DFT-LDA gives tetragonal PdCu₂Zn₃ in P4/mmm a cell volume V of 73.40 Å³ and a number of atoms in the cell of 6.

mBEEF predicts that tetragonal NbWC in P4/nmm has a unit cell volume of 76.86 Å³, a number of atoms in the cell of 6 and a volume per atom of 12.81 Å³.

DFT (PBEsol) gives orthorhombic LaTi₃TaN₅ in Pmmn a conventional cell volume (Z = 2) of 221.2 Å³ and a volume per atom of 11.06 Å³.

DFT (PBEsol) predicts that Hf2ZrTiSe8 in P-42m has a unit cell volume of 269.7 Å³ and a number of formula units Z of 1.

DFT (r2SCAN) predicts that orthorhombic In₂Al₃As₃P₂ in Imm2 has a unit cell volume of 478.6 Å³ and a number of formula units Z of 2.

PW91 gives Cd4ZnS5 in Cm a cell volume of 501.1 Å³ and a number of formula units Z of 2.

DFT (r2SCAN) gives monoclinic Ag₂TeS₃ in Cc a volume of the conventional unit cell of 568.3 Å³ and a number of formula units Z of 4.

PET-MAD-S 1.6 (machine-learned potential) predicts that hexagonal TiCrP in P6̄2m has a cell volume of 114.4 Å³ and a number of formula units Z of 3.

DFT (r2SCAN) gives trigonal ordered Cd₀.₅Hg₀.₅S in P3m1 a volume of the unit cell (4 atoms) of 103.3 Å³.

DFT (r2SCAN) gives tetragonal SrMg₂Ga₂N₄ in P4/m a cell volume (Z = 2) of 230.4 Å³.

DFT (r2SCAN) predicts that triclinic La₄WSi₅O₁₈ in P1 has a cell volume (Z = 1) of 423.6 Å³ and a volume per atom of 15.13 Å³.

r2SCAN+rVV10 gives monoclinic Sr₈Ag₂N in C2/m a unit cell volume of 875.2 Å³ and a number of formula units Z of 2.